Simulation summary

compound, space group, method, result
cotunnite-type SnCl2, -, DFT-LDA, unit cell volume 283.6 Å³; number of formula units Z 4
HIrS2, P3m1, HSE, unit cell volume (Z = 1) 64.77 Å³
Ca2Zn2GeSn, P-6m2, SCAN+rVV10, unit cell volume 137.5 Å³; number of formula units Z 1
BaSiF6, R-3m, HSE, "unit cell volume (hexagonal axes, Z = 3) 318.6 Å³; volume per atom 13.28 Å³"
LiCdF3, Pm-3m, SevenNet-0 (machine-learned potential), unit cell volume 86.00 Å³; number of atoms in the cell 5; volume per atom 17.20 Å³
antiperovskite Cr3GaN, -, GGA-PBEsol, unit cell volume (5 atoms) 53.90 Å³; volume per atom 10.78 Å³
CuBSi, P63/mmc, MACE-MPA-0 (machine-learned potential), unit cell volume 71.03 Å³; number of formula units Z 2; volume per atom 11.84 Å³
LuGaO3, P63/mmc, PET-MAD-S 1.6 (machine-learned potential), unit cell volume 118.5 Å³; number of atoms in the cell 10
MnI2, C2/m, rVV10, unit cell volume 200.3 Å³; number of formula units Z 2; volume per atom 33.38 Å³
Sr2AlO4, I4/mmm, GGA-PBEsol, unit cell volume 177.0 Å³; number of formula units Z 2
Y4Bi3Te3, P4mm, r²SCAN+rVV10, unit cell volume (10 atoms) 303.5 Å³
wurtzite BP, -, PW91, unit cell volume (4 atoms) 47.08 Å³
MoAlSi, I4mm, r²SCAN, unit cell volume 85.68 Å³; number of formula units Z 2; volume per atom 14.28 Å³
BiRuO5, P-1, r²SCAN+rVV10, unit cell volume 914.2 Å³; number of atoms in the cell 70; volume per atom 13.06 Å³
TiInSn, Cmcm, HSE, unit cell volume 246.3 Å³; number of atoms in the cell 12; volume per atom 20.52 Å³
Ba4SiI4, C2/m, GGA-PBEsol, unit cell volume (Z = 2) 833.6 Å³; volume per atom 46.31 Å³